{"compound": "Cs2TcH9", "space_group": "P-62m", "method": "r2SCAN", "volume of the unit cell [Å³]": 572.4, "number of formula units Z": 3, "volume per atom [Å³]": 15.90}
{"compound": "MgSc₂Pt₂ intermetallic", "space_group": "Immm", "method": "AM05", "unit cell volume (10 atoms) [Å³]": 184.7, "volume per atom [Å³]": 18.47}